Calculations on BePbZnCdS4 (space group I-4) with vdW-DF3-opt1 yield a volume of the unit cell (Z = 2) of 343.9 Å³.

Calculations on YSc₂Ga₂N₅ (space group R3m) with PET-OMAD-S (machine-learned potential) yield a volume of the unit cell (hexagonal axes, 30 atoms) of 331.3 Å³.

Calculations on GaAl3BAs5 (space group Imm2) with GGA-PBEsol yield a volume of the unit cell (Z = 2) of 418.2 Å³.

Calculations on As₄Te₃ (space group R3̄m) with rev-vdW-DF2 yield a volume of the unit cell (hexagonal axes, 42 atoms) of 1096 Å³.

With r²SCAN, we obtain for TaNb6Ru5 (space group Cmmm) a volume of the unit cell (24 atoms) of 385.7 Å³ and a volume per atom of 16.07 Å³.

With LDA, we obtain for SrBi2O6 (space group P-31m) a volume of the unit cell (Z = 1) of 138.8 Å³.

Calculations on Li₂TaVO₆ (space group P4/m) with PET-OMat-S (machine-learned potential) yield a volume of the unit cell of 107.9 Å³ and a number of atoms in the cell of 10.

With r2SCAN-L, we obtain for distrontium germanide (Sr₂Ge) (space group Fm3̄m) a volume of the unit cell of 446.2 Å³ and a number of atoms in the cell of 12.

Calculations on Cu4SnN4 (space group P-43m) with PET-OMat-S (machine-learned potential) yield a volume of the unit cell of 109.3 Å³ and a number of atoms in the cell of 9.

Calculations on Ca₃Pt₂AuAs₃ (space group P6̄m2) with r2SCAN+rVV10 yield a volume of the unit cell (9 atoms) of 192.6 Å³.

Calculations on Gd₃Ni₂Rh₂Si₄ (space group Immm) with r²SCAN yield a volume of the unit cell of 384.3 Å³ and a number of formula units Z of 2.

Calculations on LuYBi₂ (space group R3̄m) with r²SCAN yield a volume of the unit cell (hexagonal axes) of 368.4 Å³ and a number of atoms in the cell of 12.

Calculations on RhSbTeO₆ (space group P2₁) with r2SCAN+rVV10 yield a volume of the unit cell (Z = 8) of 863.3 Å³.

Calculations on lanthanum aluminate (LaAlO₃) (space group C2/c) with r²SCAN yield a volume of the unit cell (Z = 8) of 576.0 Å³ and a volume per atom of 14.40 Å³.

With r²SCAN, we obtain for HfZrF8 (space group C2) a volume of the unit cell (60 atoms) of 729.6 Å³.

With r²SCAN, we obtain for NiCuGa₃ (space group P3m1) a volume of the unit cell (Z = 1) of 70.60 Å³ and a volume per atom of 14.12 Å³.

Calculations on CuBSSe (space group I2₁2₁2₁) with r2SCAN+D4 yield a volume of the unit cell of 243.6 Å³ and a number of atoms in the cell of 16.

Calculations on SiGe3Te4I4 (space group P1) with r2SCAN+D3(BJ) yield a volume of the unit cell of 437.9 Å³ and a number of atoms in the cell of 12.

Calculations on dibarium ferrite (Ba₂Fe₂O₅) (space group I4/mmm) with r2SCAN+rVV10 yield a volume of the unit cell of 260.6 Å³ and a number of atoms in the cell of 18.

Calculations on RbCuZrS3 (space group Cmcm) with revPBE+D3 yield a volume of the unit cell of 519.6 Å³ and a number of formula units Z of 4.

Calculations on Ti₄PdAg (space group Cmmm) with EAM (force field) (remark: doubtful: it relaxed to a cell whose proportions differ from the given one's by over 8%) yield a volume of the unit cell of 209.7 Å³ and a number of atoms in the cell of 12.

With r2SCAN+rVV10, we obtain for HfTiSbSe₆ (space group C2/m) a volume of the unit cell (36 atoms) of 902.9 Å³.

With r2SCAN+rVV10, we obtain for BaBi₂ (space group Cmcm) a volume of the unit cell of 440.6 Å³, a number of formula units Z of 4 and a volume per atom of 36.72 Å³.

With GGA-PBEsol, we obtain for CsNbTeO₆ (space group P312) a volume of the unit cell of 163.2 Å³ and a number of atoms in the cell of 9.